Simulation summary

## RbKSe6At2 in R3
DFT (r2SCAN) results
density: 3.649 g/cm³
mean distance to the nearest neighbour: 2.781 Å
lattice constant a: 7.198 Å
lattice constant c: 30.99 Å
mean distance from the Rb site to its 6 nearest neighbours: 3.570 Å

## LaHfTaO6 in P-31c, holes in the valence band
HSE06+SOC results
highest power factor over relaxation time (300 K): 18 ×10¹⁰ W/(m K² s)
highest power factor over relaxation time (600 K): 27 ×10¹⁰ W/(m K² s)
highest power factor over relaxation time (900 K): 31 ×10¹⁰ W/(m K² s)

## C16H12CdN6S4 in P21/c
r2SCAN+rVV10 results
bulk over shear modulus: 2.35
longitudinal sound speed: 3.61 km/s
transverse sound speed: 1.88 km/s
mean sound speed: 2.11 km/s
Debye temperature: 271 K
minimum lattice thermal conductivity: 0.77 W/(m K)

## Ca3Mg7Pt4 in C2/m
DFT (r2SCAN) results
mean Bader basin volume (Ca): 14.7 Å³
mean Bader basin volume (Mg): 9.0 Å³
mean Bader basin volume (Pt): 47.9 Å³

## PbSnO3 in P4/mbm
MACE-MPA-0 (machine-learned potential) results
formation energy: -1.53 eV/atom

## BaTa2S6 in C2/m
r2SCAN+rVV10 results
elastic constant (C11): 61.9 GPa
elastic constant (C12): 34.8 GPa
elastic constant (C13): 28.1 GPa
elastic constant (C22): 104 GPa
elastic constant (C23): 25.1 GPa
elastic constant (C33): 72.3 GPa

## Sr2AlNbO6 in Fm-3m, P substituting for Al, 1 in 4
DFT (PBEsol) results
remark: doubtful: the moment doesn't fit the electron count, so bands are partly filled on this k-mesh
net spin moment of the cell: 1.333 μB
largest spin moment on one atom: 0.229 μB

## NbVMo6 in P4/mmm
DFT (r2SCAN) results
volume: 15.6 Å³/atom

## Cu7O4 in R-3m, (0001) surface, slab: large
DFT (r2SCAN) results
adsorption energy of NH3 by r2SCAN: -1.53 eV

## Cd3Zn2STe4 in Cm, -3.6% biaxial strain in the (010) plane, other dimensions held
DFT (r2SCAN) results
energy relative to the unstrained cell: 28.79 meV/atom
mean in-plane stress, positive in tension: -4.553 GPa

## tetragonal LaOF
hybrid DFT (HSE06) results
calculated band gap: 6.36 eV

## Ni(111)/ZnGa2O4(001) stack
r2SCAN+rVV10 with HSE06 band edges results
electron barrier: 1.17 eV

## CoIr2Te6 in C2/m
r2SCAN+SOC results
orbital moments (spins along b, Co): 0.059 μB
orbital moments (spins along b, Ir): 0.006 μB

## LiBH4 in Pnma, electrons
r2SCAN+SOC results
Seebeck coefficient at 600 K (doping 1e+18 per cm³): -784 μV/K
Seebeck coefficient at 600 K (doping 1e+19 per cm³): -586 μV/K
Seebeck coefficient at 600 K (doping 1e+20 per cm³): -389 μV/K
Seebeck coefficient at 600 K (doping 1e+21 per cm³): -202 μV/K

## ScNiB2 in Pnma
DFT (r2SCAN) results
electrons per atom (filled shells, Sc 3d): 1.8
band centre from the Fermi level (filled shells, Sc 3d): -2.60 eV
electrons per atom (filled shells, Ni 3d): 8.7
band centre from the Fermi level (filled shells, Ni 3d): -2.69 eV
electrons per atom (filled shells, B 2p): 2.7
band centre from the Fermi level (filled shells, B 2p): -4.01 eV

## Sr4MgGa2 in R-3m
DFT (r2SCAN) results
permittivity at 633 nm (ε1): 0.24
permittivity at 633 nm (ε2): 14